Crystal, Space group, System, Functional, Result
rhombohedral La7OsBr12, #148, -, r2SCAN+rVV10 shifted to the HSE06 gap, "calculated absorption onset relative to the band gap 0.03 eV; coefficient of direct absorption for 589 nm light 10 per μm; ideal solar cell efficiency η (thickness L = 0.5 μm, direct absorption) 9.1 %"
ZnAlPS, R3m, at 600 K, r2SCAN, lattice thermal conductivity 9.6 W m-1 K-1; lattice thermal conductivity κl in the absence of isotopic disorder 9.7 W m-1 K-1; phonon thermal conductivity for a grain size of 100 nm 5.4 W m-1 K-1; lattice thermal diffusivity αL 4.8 mm²/s; CV 1.99 MJ/(m³ K); anharmonic phonon line width in % of frequency (heat-capacity-weighted average) 2.0